First-principles data

NaFeMnO4 (Imma, no. 74) | r2SCAN (remark: another spin order may be lower) | net moment 2.00 μB/formula unit
RbCaHfF7 (Cmcm, no. 63) | HSE06 | net moment 0.00 μB/formula unit
Cr2GaGe (I4/mmm, no. 139) | r2SCAN | net moment 0.00 μB/formula unit
In2SnBr6 (R3, no. 146) | r²SCAN+rVV10 | net moment 0.00 μB/formula unit
manganese tungstate (P2/c, no. 13) | r2SCAN | net moment 0.00 μB/formula unit
CsRbCl2 (P4/mmm, no. 123) | r²SCAN+rVV10 | net moment 0.00 μB/formula unit
NaLiCrAs (P4/nmm, no. 129) | r2SCAN | net moment 0.00 μB/formula unit
Mo4FeCoB4 (P4/m, no. 83) | PBE (remark: another spin order may be lower) | net moment 2.00 μB/formula unit